DFT-PBEsol gives Sr$_2$IrRhN$_2$ [#47] a longitudinal speed of sound in a polycrystal of 4.969 km/s, a transverse speed of sound in a polycrystal of 2.703 km/s and an elastic Debye temperature of 342.4 K.
DFT-PBEsol predicts that Ba$_2$MgInAl$_6$ [#21] has a longitudinal speed of sound in a polycrystal of 4.955 km/s, a transverse speed of sound in a polycrystal of 2.977 km/s and an elastic Debye temperature of 338.7 K.
DFT-PBEsol predicts that Hf$_2$ZrTi$_6$CN$_2$ [#8] has a longitudinal speed of sound in a polycrystal of 6.039 km/s, a transverse speed of sound in a polycrystal of 3.474 km/s and an elastic Debye temperature of 468.1 K.
DFT-PBEsol predicts that AlGa$_4$Sb$_2$As$_3$ [#8] has a longitudinal speed of sound in a polycrystal of 4.633 km/s, a transverse speed of sound in a polycrystal of 2.674 km/s and an elastic Debye temperature of 302.6 K.